Calculated properties

r²SCAN + spin-orbit coupling gives hole carriers in monoclinic ordered Hg0.5Zn0.5Te [Cm] (remark: The undoped crystal's own electrons and holes change the coefficient by 10 μV/K or more up to 10¹⁸ per cm³ at 600 K and up to 10¹⁹ at 900 K, and the second set's often at heavier doping and lower temperature too. Those values, of which some even have their sign reversed, hang on the gap, and on giving electrons and holes the same relaxation time. r2SCAN usually makes a gap too narrow. HSE06 gives these bands a gap of 0.72 eV) a (S²σ/τ)_max at T = 300 K of 4.7 ×10¹⁰ W/(m K² s), a (S²σ/τ)_max at T = 600 K of 15 ×10¹⁰ W/(m K² s) and a (S²σ/τ)_max at T = 900 K of 27 ×10¹⁰ W/(m K² s).